Q: What does r²SCAN+rVV10 give for R-3c Cr2O3(0001) on F-43m CdSe(111)A?
A: The work of separation W_sep is 0.719 J m-2, the d_min (film–substrate) is 2.35 Å and the potential step due to the interface dipole is -0.189 eV.

Q: What does r²SCAN+rVV10 give for Ag(100) on a monoclinic HfO2(11-1) substrate (remark: this method failed a lab check: work of separation)?
A: The work of separation W_sep is 0.791 J m-2.